DFT results

Calculations on Tl₅S₂I (space group I4/mcm) with r2SCAN with spin-orbit coupling yield a r²SCAN spin-splitting energy ΔE at the VBM of 0.000 meV, a Rashba spin-orbit coupling strength at the top of the valence band in r2SCAN of 0.00 eV Å, a spin splitting at the bottom of the conduction band with the r2SCAN meta-GGA of 0.000 meV, an α_R (CBM, r2SCAN) of 0.00 eV Å and a valley splitting energy at the top of the valence band with the r2SCAN meta-GGA of 0.000 meV.

Calculations on BaHf(BO₃)₂ (space group R3̄c) with r2SCAN with spin-orbit coupling yield a r²SCAN spin-splitting energy ΔE at the VBM of 0.000 meV, a Rashba spin-orbit coupling strength at the top of the valence band in r2SCAN of 0.00 eV Å, a spin splitting at the bottom of the conduction band with the r2SCAN meta-GGA of 0.000 meV, an α_R (CBM, r2SCAN) of 0.00 eV Å and a valley splitting energy at the top of the valence band with the r2SCAN meta-GGA of 0.000 meV.

Calculations on diphosphorus triselenide (space group I2₁3) with r2SCAN with spin-orbit coupling yield a r²SCAN spin-splitting energy ΔE at the VBM of 93 meV, a spin splitting at the bottom of the conduction band with the r2SCAN meta-GGA of 34 meV and a valley splitting energy at the top of the valence band with the r2SCAN meta-GGA of 0.000 meV.

With r2SCAN with spin-orbit coupling, we obtain for TlAgCd2Se4 (space group I-42m) a r²SCAN spin-splitting energy ΔE at the VBM of 0.000 meV, a Rashba spin-orbit coupling strength at the top of the valence band in r2SCAN of 0.10 eV Å, a single-axis spin fraction at the valence band edge in r²SCAN of 50 %, a r²SCAN-calculated overall uniaxial share of spin polarisation at the valence band edge of 50 % and a spin splitting at the bottom of the conduction band with the r2SCAN meta-GGA of 1 meV.